With r2SCAN with HSE06 band edges, we obtain for a H interstitial defect (H_i) in MgSi2B12 (space group No. 62) (in the growth that favours it most) a charge-state +1 formation energy (EF at the VB maximum) of 0.50 eV, a charge-state 0 formation energy (EF at the VB maximum) of 2.53 eV and a charge-state -1 formation energy (EF at the VB maximum) of 4.17 eV.